Calculated properties

Task: estimate the HSE06+D3 result for AgBi₄Te₇ (space group P3̄m1, No. 164).
Answer: volume of the unit cell 364.8 Å³ and number of atoms in the cell 12

Task: estimate the PBEsol result for Hf2Ta2CN3 (space group P3m1).
Answer: conventional cell volume 88.40 Å³ and number of atoms in the cell 8